DFT results

Experiment gives LiTaO3 (trigonal, R3c) a bulk modulus of 126.36 GPa (298 K, Hill average of measured adiabatic single-crystal elastic constants). With r2SCAN, we obtain for LiTaO3 in Pnma a bulk modulus of 54 GPa. Calculations on Ge2As2Te5 in P-3m1 with r2SCAN+rVV10 yield a bulk modulus of 37 GPa.